Simulation summary

## CaWAs3 (C2/m)
PBEsol results
cell volume V: 479.1 Å³
number of atoms in the cell: 20

## C15 HfCo2
r2SCAN results
cell volume V (Z = 8): 327.1 Å³

## CdMg3S3Te (P3m1)
PBEsol results
cell volume: 203.9 Å³
number of formula units Z: 1

## B2 ScCu
HSE06 results
conventional cell volume (Z = 1): 34.84 Å³

## Cs4CdAs2 (R-3m)
vdW-DF3-opt2 results
unit cell volume (hexagonal axes, 21 atoms): 983.0 Å³

## Cs2PdSe8 (I4_1/acd)
rVV10 results
unit cell volume (Z = 8): 2954 Å³
volume per atom: 33.57 Å³

## NbVO3F3 (C2)
r²SCAN+rVV10 results
volume of the unit cell: 558.4 Å³
number of atoms in the cell: 32
volume per atom: 17.45 Å³

## HgSO4 (F-43m)
PBE+D3(BJ) results
unit cell volume: 608.3 Å³
number of formula units Z: 4

## SrTa2O3(PO4)2 (R-3m)
r2SCAN results
cell volume V (hexagonal axes): 668.2 Å³
number of atoms in the cell: 48

## SbSiSe4 (C2/m)
r²SCAN+rVV10 results
volume of the unit cell: 729.8 Å³
number of atoms in the cell: 24

## Mg2SSe (P3m1)
SevenNet-l3i5+D3(BJ) (machine-learned potential) results
cell volume V: 96.13 Å³
number of formula units Z: 1
volume per atom: 24.03 Å³

## TiTa2VC2 (Pm)
PET-OMAD-S (machine-learned potential) results
volume of the unit cell: 75.70 Å³
number of atoms in the cell: 6